At the r2SCAN+rVV10 with HSE06 band edges level, Pm-3m TiIr3(100) on Fm-3m SrSe(100) (remark: this method failed a lab check: a barrier's change between two metals on one substrate) shows an electron Schottky barrier of 0.689 eV and a hole Schottky barrier of 2.25 eV.

At the r2SCAN+rVV10 with HSE06 band edges level, IrO2(110)/ML PtS2 (remark: this method failed a lab check: a barrier's change between two contacts, against spectra) shows an electron Schottky barrier of 1.434 eV and a hole Schottky barrier of 1.217 eV.

According to r2SCAN+rVV10 with HSE06 band edges, an orthorhombic Nb2B3(010)/rhombohedral RbTmO2(10-14) stack (remark: this method failed a lab check: a barrier's change between two metals on one substrate; 4f levels left out) has an electron Schottky barrier of 0.853 eV and a hole Schottky barrier of 4.26 eV.

At the r2SCAN with HSE06 band edges level, the interface between VPd2 and F-terminated diamond(100) (remark: this method failed its lab check) shows an electron Schottky barrier of 1.24 eV and a hole Schottky barrier of 4.05 eV.

At the r2SCAN+rVV10 with HSE06 band edges level, Tl(0001) in contact with ZnO(11−20) shows an electron Schottky barrier of -0.05 eV.

According to r2SCAN+rVV10 with HSE06 band edges, a hexagonal TiB2(10-12)/orthorhombic Na2PtO2(001) stack (remark: this method failed a lab check: a barrier's change between two metals on one substrate) has an electron Schottky barrier of 0.661 eV and a hole Schottky barrier of 2.53 eV.

According to r2SCAN with HSE06 band edges, the interface between TaC and InAlP2(001) (remark: this method failed a lab check: a barrier's change between two contacts on one III–V crystal; this method failed a lab check: a barrier's change between two nitrides or other such compounds on Si or Ge) has an electron Schottky barrier of 0.92 eV and a hole Schottky barrier of 1.31 eV.

At the r2SCAN+rVV10 with HSE06 band edges level, a TaN(11-20) (P-6m2)/tetragonal TlAlF4(001) stack (remark: this method failed a lab check: a barrier's change between two metals on one substrate) shows an electron Schottky barrier of 1.40 eV and a hole Schottky barrier of 3.86 eV.

According to r2SCAN+rVV10 with HSE06 band edges, a cubic AuZn(100)/cubic MgO(100) stack (remark: this method failed a lab check: a barrier's change between two metals on one substrate) has an electron Schottky barrier of 2.86 eV and a hole Schottky barrier of 3.84 eV.

According to r2SCAN+rVV10 with HSE06 band edges, a hexagonal Cd(10-10)/monoclinic TiS3(001) stack (remark: this method failed a lab check: a barrier's change between two metals on one substrate) has an electron Schottky barrier of 0.20 eV and a hole Schottky barrier of 0.89 eV.

At the r2SCAN+rVV10 with HSE06 band edges level, a hexagonal PdTe(10-10)/orthorhombic Ca2SiO4(100) stack (remark: this method failed a lab check: a barrier's change between two metals on one substrate) shows an electron Schottky barrier of 3.91 eV and a hole Schottky barrier of 2.02 eV.

According to r2SCAN with HSE06 band edges, La5Si3 on Si(111), with segregated P (remark: this method failed its lab check) has an electron Schottky barrier of 0.39 eV and a hole Schottky barrier of 0.73 eV.

According to r2SCAN with HSE06 band edges, the interface between Nb5Si3 and Si(111), with segregated S (remark: this method failed its lab check) has an electron Schottky barrier of 0.28 eV and a hole Schottky barrier of 0.84 eV.

According to r2SCAN with HSE06 band edges, the interface between Os and Si(111) has an electron Schottky barrier of 0.557 eV and a hole Schottky barrier of 0.562 eV. As measured, Os on Si has a Schottky barrier for electrons of 0.7 eV (300 K, n-type; average where reported values spread).

At the r2SCAN+rVV10 with HSE06 band edges level, Fm-3m HfB12(111) on P-3m1 Mg3Sb2(0001) (remark: this method failed a lab check: a barrier's change between two metals on one substrate) shows an electron Schottky barrier of 0.46 eV.

At the r2SCAN+rVV10 with HSE06 band edges level, a cubic PrB6(111)/trigonal MgBr2(0001) stack (remark: this method failed a lab check: a barrier's change between two metals on one substrate; 4f levels left out) shows an electron Schottky barrier of 1.29 eV and a hole Schottky barrier of 4.17 eV.

According to r2SCAN+rVV10 with HSE06 band edges, Pd(001) in contact with CdF2(110) has an electron Schottky barrier of 1.23 eV.

At the r2SCAN with HSE06 band edges level, Pt on In2AsP(110) (remark: this method failed a lab check: a barrier's change between two contacts on one III–V crystal; this method failed a lab check: a barrier's change between two nitrides or other such compounds on Si or Ge) shows an electron Schottky barrier of 0.0371 eV and a hole Schottky barrier of 0.714 eV.

At the r2SCAN+rVV10 with HSE06 band edges level, Tl(0001)/ML WSi2N4 (remark: this method failed a lab check: a barrier's change between two contacts, against spectra) shows an electron Schottky barrier of 0.407 eV and a hole Schottky barrier of 2.287 eV.

According to r2SCAN with HSE06 band edges, the interface between CaBi2 and SiGe(100) (remark: this method failed its lab check) has an electron Schottky barrier of 0.16 eV and a hole Schottky barrier of 0.87 eV.

According to r2SCAN with HSE06 band edges, the interface between Ta and BeTe(110) (remark: this method failed a lab check: a barrier's change between two contacts on one III–V crystal; this method failed a lab check: a barrier's change between two nitrides or other such compounds on Si or Ge) has an electron Schottky barrier of 1.13 eV and a hole Schottky barrier of 1.28 eV.

At the r2SCAN+rVV10 with HSE06 band edges level, a hexagonal Mg(10-10)/trigonal SrMg2As2(10-11) stack (remark: this method failed a lab check: a barrier's change between two metals on one substrate) shows an electron Schottky barrier of 0.59 eV and a hole Schottky barrier of 1.27 eV.

At the r2SCAN+rVV10 with HSE06 band edges level, a cubic ZrRh3(110)/rhombohedral KPrO2(10-14) stack (remark: this method failed a lab check: a barrier's change between two metals on one substrate; 4f levels left out) shows an electron Schottky barrier of 1.75 eV and a hole Schottky barrier of 3.27 eV.

At the r2SCAN with HSE06 band edges level, the interface between Ni3Si and Si(110), with segregated H (remark: this method failed its lab check) shows an electron Schottky barrier of 0.48 eV and a hole Schottky barrier of 0.64 eV.